RuNiSi₂ in P4/mmm was studied in DFT-PBEsol, where its formation energy equals -0.5 eV per atom.
Within DFT-PBE, BaU3Te5 in Cmcm is found to have a formation energy of -0.8 eV per atom.
LiRuPdGe in Pnma was studied in DFT (r2SCAN), where its formation energy equals -0.4 eV per atom.
Within DFT (r2SCAN), half-Heusler TiCoAs in F-43m is found to have a formation energy of -0.9 eV per atom.